First-principles data

According to BEEF-vdW, β-oxygen has a cell volume V (hexagonal axes, 6 atoms) of 111.3 Å³.